TiNb3Co7Al intermetallic (space group R3m, No. 160) / PBEsol+DMFT / electronic heat capacity coefficient γ: 54.95 mJ/(mol K²)
zirconium tantalum vanadium germanide ZrTaV2Ge2 (space group P4mm, No. 99) / PBEsol+DMFT / electronic heat capacity coefficient γ: 7.446 mJ/(mol K²)
platinum cobalt boride PtCo3B2 (space group Fmm2, No. 42), at the lattice parameters of NiCo3B2 / PBEsol+DMFT / electronic heat capacity coefficient γ: 30.858 mJ/(mol K²)
titanium germanide TiGe (space group Cmcm, No. 63), at the lattice parameters of ZrGe / PBEsol+DMFT / electronic heat capacity coefficient γ: 4.188 mJ/(mol K²)
MoIr3Al2 (space group P4/mmm), (101) surface, 13.8 Å film / PBEsol+DMFT / electronic heat capacity coefficient γ: 6.276 mJ/(mol K²)
hafnium molybdenum germanide HfMo5Ge2 (space group P-4m2, No. 115) / PBEsol+DMFT / electronic heat capacity coefficient γ: 10.152 mJ/(mol K²)
NbAu2 (space group Immm) / PBEsol+DMFT / electronic heat capacity coefficient γ: 4.344 mJ/(mol K²)
Ta2V3 intermetallic (space group Fmmm, No. 69), under an applied pressure of 4 GPa / PBEsol+DMFT / electronic heat capacity coefficient γ: 19.415 mJ/(mol K²)
InNiBi intermetallic (space group F-43m, No. 216) / PBEsol+DMFT / electronic heat capacity coefficient γ: 3.192 mJ/(mol K²)
scandium titanium nitride Sc2TiN2 (space group Immm, No. 71) / PBEsol+DMFT / electronic heat capacity coefficient γ: 8.555 mJ/(mol K²)
MoAl5 intermetallic (space group P6322, No. 182) / PBEsol+DMFT / electronic heat capacity coefficient γ: 2.610 mJ/(mol K²)
titanium niobium selenide TiNbSe (space group P4/nmm, No. 129) / PBEsol+DMFT / electronic heat capacity coefficient γ: 4.860 mJ/(mol K²)
Pd3Ga intermetallic (space group P63/mmc, No. 194) / PBEsol+DMFT / electronic heat capacity coefficient γ: 3.080 mJ/(mol K²)
Co3Ga (space group I4/mmm) / PBEsol+DMFT / electronic heat capacity coefficient γ: 59.84 mJ/(mol K²)
pyrochlore Y2Mo2O7, +1% (001) biaxial strain / PBEsol+DMFT / electronic heat capacity coefficient γ: 134.9 mJ/(mol K²)
ZrCo5Al2 intermetallic (space group R-3m, No. 166) / PBEsol+DMFT / electronic heat capacity coefficient γ: 45.280 mJ/(mol K²)
NiGaP (space group F-43m) / PBEsol+DMFT / electronic heat capacity coefficient γ: 2.262 mJ/(mol K²)
ZrCoPt2 intermetallic (space group I4/mmm, No. 139), (100) surface, slab thickness = 3.9 Å / PBEsol+DMFT / electronic heat capacity coefficient γ: 36.764 mJ/(mol K²)
yttrium copper oxide Y2Cu2O5 (space group C2/m, No. 12), (100) surface, slab thickness = 11.5 Å / PBEsol+DMFT / electronic heat capacity coefficient γ: 14.832 mJ/(mol K²)
HfRhPtIn intermetallic (space group I-4m2, No. 119) / PBEsol+DMFT / electronic heat capacity coefficient γ: 2.016 mJ/(mol K²)
ReNi8 intermetallic (space group I4/mmm, No. 139) / PBEsol+DMFT / electronic heat capacity coefficient γ: 33.057 mJ/(mol K²)
Ni3Co4Al intermetallic (space group P4/mmm, No. 123) / PBEsol+DMFT / electronic heat capacity coefficient γ: 96.88 mJ/(mol K²)
Ir3Ni3GeSi5 (space group Pmm2, No. 25) / PBEsol+DMFT / electronic heat capacity coefficient γ: 8.94 mJ/(mol K²)
cobalt monosilicide (CoSi) (space group P21/c, No. 14) / PBEsol+DMFT / electronic heat capacity coefficient γ: 0.618 mJ/(mol K²) [lab value: CoSi (P213): Sommerfeld coefficient 1.3 mJ/(mol K²)]
Ta2BeNb3 intermetallic (space group R-3m, No. 166) / PBEsol+DMFT / electronic heat capacity coefficient γ: 13.488 mJ/(mol K²)
FeAs, (001) film, about 9 Å thick, with Sb for the outermost As / PBEsol+DMFT / electronic heat capacity coefficient γ: 33.68 mJ/(mol K²)
Ir2Ni intermetallic (space group C2/m, No. 12) / PBEsol+DMFT / electronic heat capacity coefficient γ: 15.366 mJ/(mol K²)
VCo intermetallic (space group Pm-3m, No. 221), +3% strain applied along the [111] axis / PBEsol+DMFT / electronic heat capacity coefficient γ: 25.86 mJ/(mol K²)
MoFeIr2 intermetallic (space group P4/mmm, No. 123) / PBEsol+DMFT / electronic heat capacity coefficient γ: 9.568 mJ/(mol K²)
WMo2CrC4 (space group Imm2) / PBEsol+DMFT / electronic heat capacity coefficient γ: 4.704 mJ/(mol K²)
NiCu2Sn4 intermetallic (space group C2/m, No. 12) / PBEsol+DMFT / electronic heat capacity coefficient γ: 6.657 mJ/(mol K²)
yttrium palladium germanide Y2PdGe (space group Amm2, No. 38) / PBEsol+DMFT / electronic heat capacity coefficient γ: 4.400 mJ/(mol K²)